Calculated properties

At the r²SCAN level, intermetallic Y3NiRh2 [#123] shows an elastic constant C11 of 154 GPa, an elastic constant C12 of 83.7 GPa, an elastic constant C13 of 79.0 GPa, an elastic constant C33 of 162 GPa, an elastic constant C44 of 37.2 GPa and an elastic constant C66 of 34.6 GPa. At the r²SCAN level, silver tantalum sulfide (AgTaS2) [#194] shows a DOS(EF) of 0.14 per eV per atom. At the PBEsol level, SrSb2Sc2O7 [#155] shows a hole effective mass mh* harmonically averaged over directions of 1.625 m0, a shear modulus (VRH average) of 13.39 GPa, a Hill-averaged Young's modulus of 36.24 GPa, an elastic modulus C11 of 91.62 GPa and an elastic modulus C12 of 56.21 GPa. According to r2SCAN+U, calcium manganese titanium oxide (Ca8Mn5Ti3O23) [#25] has a DOS(EF) of 0.035 per eV per atom. At the r²SCAN level, scandium magnesium tin carbide (ScMg2SnC) [#123] shows an atomic volume of 18 Å³/atom. At the HSE06 level, Li6ZnBr8 [Fm-3m] shows a computed E_gap of 4.7 eV. According to r²SCAN, intermetallic Ca2Au15Sn2 [#166] has a N_3d(EF) of Ca in states/(eV·Ca atom) of 0.28, a N_5d(EF) of Au in states/(eV·Au atom) of 0.097, a N_5s(EF) of Sn in states/(eV·Sn atom) of 0.041 and a N_5p(EF) of Sn in states/(eV·Sn atom) of 0.65. According to r²SCAN, TaPd6Ag [P4/mmm] has a reflectivity at 450 nm of 63 %, a reflectivity at 550 nm of 65 %, a reflectivity at 633 nm of 65 % and a reflectivity at 650 nm of 63 %. According to r2SCAN shifted to the HSE06 gap, potassium technetium fluoride (KTcF8) [#129] has a refractive index for 589 nm light polarised normal to the c axis of 1.92 and a RI at 589 nm (along c) of 1.87. At the HSE06 level, Sr2YbCu2O4Cl2 [#139] shows a computed E_gap of 0.0 eV. At the r2SCAN with HSE06 band edges level, the point defect N_O in Ba4Nb2TeO12 [#160] (site 9b at 0.17 0.83 0.33) shows an unpaired electron count at charge +2 of 1, an unpaired electron count at charge +1 of 2, an unpaired electron count at charge 0 of 1 and an unpaired electron count at charge -1 of 0.00. According to r²SCAN, a Ni2B contact to InGaAs2 (001) has an areal energy density of the interface of 1.30 J/m².